Calculated properties

With r2SCAN with HSE06 band edges, we obtain for an IrTe2/GaSb(001) Schottky junction (remark: this method failed its lab check) an electron barrier of 0.55 eV and a hole barrier of -0.01 eV.

With r2SCAN meta-GGA, we obtain for tetragonal RhRu3Hf4 in No. 139 a shear modulus of 83.5 GPa, a Young's modulus of 220 GPa, a Poisson ratio of 0.32, a density of 13.7 g/cm³, a hydrostatic bulk modulus of 203 GPa and a universal anisotropy index of 0.04.

With r2SCAN meta-GGA, we obtain for Ca3YAs3 in P213 a bulk over shear modulus of 1.58, a longitudinal sound speed of 4.94 km/s, a transverse sound speed of 2.90 km/s, a mean sound speed of 3.21 km/s, a Debye temperature of 327 K and a minimum lattice thermal conductivity of 0.70 W/(m K).

Calculations on monoclinic titanium(IV) fluoride (TiF4) in No. 14 with r2SCAN+rVV10 shifted to the HSE06 gap yield a refractive index at 589 nm (at 27° from a) of 1.63, a refractive index at 589 nm (along b) of 1.64 and a refractive index at 589 nm (at 35° from c) of 1.69.